Computed values

| Compound | Space group | Method | Result |
|---|---|---|---|
| GaInTe2 | #23 | PBE | unit cell volume 494.7 Å³; number of formula units Z 4; volume per atom 30.92 Å³ |
| α-molybdenum diboride | - | r2SCAN | unit cell volume 26.20 Å³; number of formula units Z 1 |
| Cr3SnGe2 | P6/mmm | TM | unit cell volume (Z = 1) 93.74 Å³ |
| Ge11Pb | #156 | GFN1-xTB (tight binding) | unit cell volume 306.5 Å³; number of atoms in the cell 12; volume per atom 25.54 Å³ |
| Ba2MgInZn2Ga4 | C222 | OFR2 | unit cell volume (20 atoms) 457.0 Å³ |
| cubic sodium selenoantimonate | - | r2SCAN | unit cell volume 421.5 Å³; number of atoms in the cell 16 |
| Mg15Mo4O21 | #12 | r2SCAN+U | unit cell volume 804.0 Å³; number of atoms in the cell 80 |
| Ga4PAsSb2 | Amm2 | LDA | unit cell volume (16 atoms) 388.2 Å³ |